Crystal, Symmetry, Method, Remark, Result
Mg₃AlGaO₆, R3m, SOGGA, doubtful, directional harmonic mean hole mass ⟨1/mh*⟩⁻¹ 3.167 m₀
cubic SrS(100)/orthorhombic Al₄CO₄(010) junction, -, r²SCAN+rVV10, -, ideal work of separation 0.510 J/m^2; shortest film–substrate distance 2.24 Å; interface dipole potential step ΔV -1.27 eV